Calculated properties

crystal & symmetry & method & result \\
\hline
ScIr₂Si₂ & P4/nmm & r2SCAN & cell volume V 158.0 Å³; number of atoms in the cell 10 \\
HfS₃ & Cmcm & rev-vdW-DF2 & cell volume V (16 atoms) 329.5 Å³; volume per atom 20.59 Å³ \\
1T-ZrTe2 & P-3m1 & r2SCAN+rVV10 & cell volume V 92.73 Å³; number of formula units Z 1; volume per atom 30.91 Å³ \\
CdZn3O4 & Cmcm & r2SCAN & cell volume V 427.8 Å³; number of formula units Z 4 \\
WS₂ & P6₃/mmc & PBE+D3(BJ) & cell volume V 104.6 Å³; number of atoms in the cell 6 \\
B2NP & R3m & PBEsol & cell volume V (hexagonal axes) 104.5 Å³; number of atoms in the cell 12 \\
Al2Mo2O8(AsO4) & C2/c & PBE0 & cell volume V 1051 Å³; number of formula units Z 4 \\
TaGeSi & I4mm & PBEsol & cell volume V 90.78 Å³; number of atoms in the cell 6 \\